Computed values

HSE predicts that Ca2F6Sr in P-31m ((0001)-plane biaxial strain: -0.8%) has an ε⊥ (normal to the (0001) plane) of 1.401 %.
r²SCAN+D3(BJ) gives S2Se5TeZr4 in P3m1 ((0001)-plane biaxial strain: -1.5%) an ε⊥ (normal to the (0001) plane) of 0.723 %.
r²SCAN+rVV10 gives SSeSnZn in P63mc ((0001)-plane biaxial strain: -1%) an ε⊥ (normal to the (0001) plane) of 0.840 %.
r²SCAN predicts that K2N2Ti in P-3m1 ((0001)-plane biaxial strain: +1.2%) has an ε⊥ (normal to the (0001) plane) of -0.220 %.
r²SCAN+D3(BJ) gives S5SeSn3 in P3m1 ((0001)-plane biaxial strain: +1.5%) an ε⊥ (normal to the (0001) plane) of -1.234 %.
r²SCAN predicts that CGe5PbSi4Sn in R3 ((0001)-plane biaxial strain: +1.6%) has an ε⊥ (normal to the (0001) plane) of -0.542 %.
r²SCAN predicts that AuCuIn2Bi4 in P3m1 (-1% biaxial strain in the (0001) plane) has an ε⊥ (normal to the (0001) plane) of 1.250 %.
HSE predicts that MgO3Zn2 in P-3m1 ((0001)-plane biaxial strain: -0.8%) has an ε⊥ (normal to the (0001) plane) of 0.504 %.